compound & space group & case & method & result \\
\hline
trigonal C$_9$H$_{16}$O & #144 & - & r2SCAN+rVV10 & K/G 2.25; v$_l$ 3.85 km s⁻¹; transverse wave speed c$_T$ 2.03 km s⁻¹; Debye sound velocity v$_D$ 2.27 km s⁻¹; T$_{Debye}$ 347 K; κ$_L$,min 1.2 W/(m K) \\
orthorhombic La$_2$Au$_4$ZnGa$_3$ & #21 & - & HSEsol & mean density of states in a window of roughly ±0.4 eV centred on E$_F$ 0.454 states/eV per atom \\
rhombohedral NiCu$_3$Al(11$\bar{2}$0) surface & #160 & 6.5 Å slab & DFT-PBEsol & surface energy per unit area 1.68 J m⁻² \\
tetragonal AgGaSnSe$_4$ & #82 & - & r2SCAN+rVV10 and r2SCAN & C$_{11}$ 47.5 GPa; C$_{12}$ 21.2 GPa; C$_{13}$ 32.4 GPa; C$_{33}$ 51.5 GPa; C$_{44}$ 24.4 GPa; C$_{66}$ 19.0 GPa \\